Simulation summary

crystal	space group	case	functional	remark	E_f [eV per atom]
Se5 V3	P-1, No. 2	-	r2SCAN+rVV10	-	-0.96
Mn2 Se4 Si1	Cmmm, No. 65	-	AM05	doubtful: it includes the strain energy of another functional's geometry	-0.32
K1 O6 Te1 V1	Cc, No. 9	-	r2SCAN+U	-	-1.85
1T-TaS2	-	ultrathin sheet, 1 monolayer	vdW-DF-cx	doubtful: it includes the strain energy of another functional's geometry	-1.15
Pb3 S4 Sn1	C2/c, No. 15	-	PET-MAD-S 1.6 (machine-learned potential)	-	-0.63
CaAl2As2	R-3m	-	hybrid DFT (HSE06)	-	-0.81
CoPt4Be	P4/mmm	-	DFT (r2SCAN)	-	-0.37
K2GeSe2S	C2/m	-	r2SCAN+rVV10	-	-1.04
Nb1 Se1 Sn1 Te3	P3m1, No. 156	-	hybrid DFT (HSE06)	doubtful: it includes the strain energy of another functional's geometry	-0.28
Br6 Ca1 Li2 Sn1	R3, No. 146	-	r2SCAN+rVV10	-	-1.61
Bi1 Ir2 P2 Sb1	P21, No. 4	-	WC	doubtful: it includes the strain energy of another functional's geometry	-0.50
C3 Pb3 Si2	Fmm2, No. 42	-	DFT (LDA)	doubtful: it includes the strain energy of another functional's geometry	0.82
Dy3 La1 S6	P21/m, No. 11	-	DFT (r2SCAN)	-	-2.46
Au2 Cd3	R-3m, No. 166	-	DFT (PBEsol)	-	-0.08
Cu1 Dy1 O8 W2	P-1, No. 2	-	DFT (r2SCAN)	-	-2.47
Hf1 Pb3 Se6 Tl2	C2/m, No. 12	-	r2SCAN+rVV10	-	-0.81
Pu1 Se4 Sr1 Tl2	P2/m, No. 10	-	r2SCAN+rVV10	-	-1.36
Sc4 Si1 Te3	R-3m, No. 166	-	DFT (r2SCAN)	-	-1.18
Co1 Eu1 N1 Si1	P4/nmm, No. 129	-	DFT (r2SCAN)	-	-0.97
Au1 F5 Na1	P-1, No. 2	-	DFT (r2SCAN)	-	-1.73
Pt2 Se4 Te1	P-1, No. 2	-	r2SCAN+rVV10	-	-0.35
Cu4In3Sn3Sb2	R3m	-	hybrid DFT (HSE06)	-	0.01
M-NdTaO4	-	-	DFT (r2SCAN)	-	-3.50
Be2 P3 Sb1 Sn2	C2, No. 5	-	LAK	doubtful: it includes the strain energy of another functional's geometry	-0.16